First-principles data

When rock-salt BrNa (space group Fm-3m, no. 225) is calculated with DFT (PBE), the unit cell volume is 220.0 Å³ and the number of formula units Z is 4. When α-Li3N is calculated with hybrid DFT (HSE06), the unit cell volume is 43.07 Å³ and the number of atoms in the cell is 4. We ran DFT (r2SCAN) on AsSbSiZn (space group I212121, no. 24) and found that its cell volume V is 390.2 Å³ and its number of formula units Z is 4. We ran DFT (r2SCAN) on LaPdSb (space group F-43m) and found that its unit cell volume (12 atoms) is 318.4 Å³. We ran DFT (r2SCAN) on AgInZnZr (space group P4mm, no. 99) and found that its cell volume (4 atoms) is 75.21 Å³. We ran r2SCAN+rVV10 on Ni23Ge6Se4 (space group C222) and found that its volume of the conventional unit cell is 815.1 Å³ and its number of atoms in the cell is 66. When Al3HgNi2 (space group R-3m, no. 166) is calculated with DFT (r2SCAN), the volume of the unit cell (hexagonal axes, 18 atoms) is 274.3 Å³. When ordered PbGeS0.5Se0.5Te (space group Pmm2, no. 25) is calculated with DFT (PBE), the unit cell volume is 233.8 Å³, the number of atoms in the cell is 8 and the volume per atom is 29.23 Å³. We ran PET-OMAD-S (machine-learned potential) on O5TaV (space group Cmmm, no. 65) and found that its unit cell volume is 480.0 Å³ and its number of formula units Z is 4. We ran HSE12s on Si2WZr (space group P21/m, no. 11) and found that its unit cell volume is 125.0 Å³ and its number of atoms in the cell is 8. When AgCl2 (space group Pnnm, no. 58) is calculated with DFT (r2SCAN), the volume of the conventional unit cell (6 atoms) is 153.3 Å³ and the volume per atom is 25.55 Å³. When CoGa3Ni2Ti3 (space group P-6, no. 174) is calculated with DFT (r2SCAN), the unit cell volume (Z = 1) is 122.0 Å³.